Computed values

Formula & Space group & System & Method & Remark & Result \\
\hline
Pt$_4$Rh$_4$Nb & I4/mmm & - & r²SCAN & - & d$_{NN}$(Pt–Pt) 2.72 angstrom; Nb–Rh nearest-neighbor distance 2.74 angstrom \\
Pt2CuSi & P4/mmm & - & rev-vdW-DF2 & - & calculated energy band gap 0.00 eV \\
PdHfGe & P2$_1$/m & - & r²SCAN & - & number of electrons in occupied 5d states per Hf atom 3.0; Hf 5d-band center vs. E$_F$ (occupied states) -2.89 eV; number of electrons in occupied 4d states per Pd atom 9.2; Pd 4d-band center vs. E$_F$ (occupied states) -4.08 eV; number of electrons in occupied 4s states per Ge atom 1.3; Ge 4s-band center vs. E$_F$ (occupied states) -9.79 eV \\
Mn$_2$P$_5$O$_{15}$ & P2/c & - & r2SCAN+U & the magnetic order is undecided & site magnetic moment (max.) 3.78 μ_B; μ$_{0M}$ 0.38 T; unsigned degree of spin polarisation at E$_F$ 100 %; magnetic energy difference ΔE = E$_{other}$ − E$_{FM}$ (lowest-energy other order) 0.0 meV per magnetic atom \\
fergusonite TaLuO$_4$ & C2/c & N replacing O (NO), site (0.25, 0.47, 0.22), multiplicity 8, Wyckoff letter f & r2SCAN with HSE06 band edges & - & number of unpaired spins in charge state +3 0.00; number of unpaired spins in charge state +2 1; number of unpaired spins in charge state +1 0.00; number of unpaired spins in charge state 0 1; number of unpaired spins in charge state -1 0.00 \\
Tl2Cr2TeS6 & C2/m & - & r²SCAN & - & magnetic moment at the Cr site 2.79 μ_B; magnetic moment at the Te site 0.05 μ_B \\
GdNa$_2$KBr$_6$ & R3 & - & r2SCAN+rVV10 & - & magnetic moment at the Gd site 6.97 μ_B \\
YSeF (10-10) surface & P6$_3$/mmc & 3.5 Å thin film & vdW-DF-cx & doubtful: it includes the strain energy of another functional's geometry & E$_{surf}$ 0.76 J/m² \\
thortveitite-type Mg$_2$P$_2$O$_7$ & - & Mg interstitial ($\mathrm{Mg_{i}}$) & HSE & further charges may be stable & trap level E$_t$ − E$_v$ (2+/0) 4.98 eV; trap depth E$_c$ − E$_t$ (2+/0) 2.51 eV \\
AlCuRhPt & P4$_2$/mmc & - & r²SCAN & - & average DOS within approximately ±0.2 eV of the Fermi level 0.459 states/eV per atom \\
FeLi$_6$H$_8$ & Fm-3m & - & r²SCAN & - & average volume per atom 7.9 Å³/atom \\
C$_{15}$H$_{11}$AgCl$_3$N$_5$O$_3$ & P-1 & - & r2SCAN+rVV10 & - & in-plane conduction-band effective mass 4.5 m₀; density-of-states mass of conduction electrons 4.4 m₀; effective density of states at the conduction band edge at 300 K 2.3e+20 cm⁻³; splitting between the lowest and second-lowest conduction bands 0.03 eV; hole eff. mass (in-plane) 47 m₀; hole density-of-states effective mass 13 m₀ \\